Calculated properties

Calculations on SnS2 (space group Fd-3m, cubic) with MACE-MPA-0+D3(BJ) (machine-learned potential) yield a unit-cell volume of 1091 Å³ and a number of atoms in the cell of 48.

With HSE06, we obtain for BaSn(AsO4)2 (space group C2/m, monoclinic) a unit cell volume of 370.8 Å³ and a number of formula units Z of 2.

With PBEsol+D3, we obtain for SrO2 (space group Cmcm) (remark: doubtful: it relaxed to a cell whose proportions differ from the given one's by over 8%) a unit cell volume of 197.4 Å³ and a number of formula units Z of 4.

Calculations on Eu5Si2Sb2 (space group Cmce, orthorhombic) with PBE+U yield a unit-cell volume of 1165 Å³ and a number of atoms in the cell of 36.